Simulation summary

- NiSeO<sub>2</sub> (space group P1), at 600 K: r²SCAN+U lattice thermal conductivity κ<sub>L</sub> in the a direction 1.6 W m-1 K-1, lattice thermal conductivity κ<sub>l</sub> in the b direction 1.4 W m-1 K-1, c-axis phonon thermal conductivity k<sub>ph</sub> 2.1 W m-1 K-1
- Ti<sub>2</sub>GeSi<sub>3</sub> (space group Pmmn), at 600 K: r2SCAN meta-GGA (remark: metallic, and in good metals electrons carry most of the heat; by r2SCAN, their part is 38 W/(m K) at 300 K; the lattice part leaves out scattering by electrons, so may be too high) lattice thermal conductivity κ<sub>L</sub> in the a direction 12 W m-1 K-1, lattice thermal conductivity κ<sub>l</sub> in the b direction 12 W m-1 K-1, c-axis phonon thermal conductivity k<sub>ph</sub> 3.6 W m-1 K-1